Crystal; Space group; Theory; Energy above the ground-state hull [meV per atom]; Atomisation energy per atom [eV per atom]; ρ [g/cm3]; Formation energy per atom including spin-orbit coupling [eV per atom]
Rb4H2IBr; P2/m; r²SCAN+rVV10; 40; 2.39; 3.23; -1.020